With r2SCAN meta-GGA, we obtain for ordered Na0.75Li0.25AgF2 [C2/m] a field gradient Vzz (Li) of -0.062 ×10²¹ V/m², a field gradient's asymmetry (Li) of 0.25, a quadrupole coupling size (Li) of 0.060 MHz and a highest NQR line (Li) of 0.030 MHz.
Calculations on Ca2Cu3P4Pd [P-4m2] with r2SCAN meta-GGA yield a shear modulus of 38.5 GPa, a Young's modulus of 103 GPa, a Poisson ratio of 0.34, a density of 5.17 g/cm³, a hydrostatic bulk modulus of 104 GPa and a universal anisotropy index of 0.30.
With r2SCAN meta-GGA, we obtain for the (111) surface of EuPdH3 [Pm-3m] (ending in half a plane of Pd over EuH3) a tensile surface stress averaged over directions of 0.7 N/m.
With r2SCAN meta-GGA, we obtain for Ba3Th2PuN6 [C2/m] a volume of 19 Å³ per atom.
Calculations on AlGaN2(0001) contacted by NbRh3 with r²SCAN with HSE06 band edges (remark: this method failed its lab check) yield an electron barrier of 2.48 eV and a hole barrier of 1.70 eV.
With r2SCAN meta-GGA, we obtain for Mg4Sc3Y [P4/mmm] a permittivity at 633 nm (ε1) of -3.5 and a permittivity at 633 nm (ε2) of 17.
With r2SCAN meta-GGA, we obtain for CoHfRbS3 [P2_1/m] a formation energy of -1.4 eV per atom.
With r2SCAN meta-GGA, we obtain for CuNi3Sb4Sr2 [P-4m2] an absorption of a small sphere in water (400 to 700 nm) of 20 μm²/μm³ and an absorption of a small sphere in water (700 to 1350 nm) of 9.7 μm²/μm³.
With r2SCAN meta-GGA, we obtain for a Ca4H12Rh3(2 1 1) slab [Im-3m] a surface energy of 1.0 J/m².
Calculations on BiCdO2Br [P21/m] with r²SCAN+rVV10 yield a nearest neighbours (Bi–O) of 2.12 Å, a nearest neighbours (Cd–O) of 2.26 Å and a nearest neighbours (Cd–Br) of 2.70 Å.
Calculations on AlGaO3 [R3m] (at 1 GPa) with PBEsol+D3 yield a volume of 10 Å³ per atom.
With r²SCAN+rVV10 with HSE06 band edges, we obtain for P on S's site in SnS2 [R-3m] (site 6c at 0 0 0.25, in the growth that favours it most) (remark: further charges may be stable) a formation energy with Fermi level at valence band top (charge +3) of -2.18 eV, a formation energy with Fermi level at valence band top (charge +2) of -0.67 eV, a formation energy with Fermi level at valence band top (charge 0) of 1.80 eV and a formation energy with Fermi level at valence band top (charge -1) of 3.00 eV.